Computed values

nickel titanium tungsten oxide NiTiWO6 (P-31c) | r²SCAN+U | Weiss temperature: -25 K
RbK2GdV2O8 (P-3m1) | r2SCAN meta-GGA | Weiss temperature: -1.7 K
sodium manganese oxide Na2Mn2O3 (P43212) | r2SCAN meta-GGA | Weiss temperature: -826 K
Cu4O3 (I41/amd) | r2SCAN meta-GGA | Weiss temperature: -107 K
molybdenum chromium germanide MoCr2Ge (P42/mmc) | r2SCAN meta-GGA (remark: With all its spins parallel, the crystal lies 179 meV per spin above this order in r2SCAN, which is far less than in the model. So its spins don't follow the model, and none of these values can be relied on) | Weiss temperature: -2500 K